First-principles data

crystal; symmetry; method; energy separation to the next valence band of the same spin [eV]
KNiRuCl6; P312, trigonal; r²SCAN+U+rVV10; 0.01
SrNb(PO4)2; C2/m, monoclinic; DFT (r2SCAN); 2.87
Tl3CrS3; P21/m; r²SCAN+rVV10; 0.21
Sr7Mn4O12; P2_1/c, monoclinic; r²SCAN+U; 0.29
PbGa2NpCl8; P2/m; r²SCAN+rVV10; 0.01
RbCmTe4; P4/nbm, tetragonal; r²SCAN+rVV10; 0.56
Rb2Cu2MnCl6; C2/m, monoclinic; r²SCAN+U+rVV10; 0.00
CsDyMnS3; Cmcm, orthorhombic; r²SCAN+rVV10; 0.00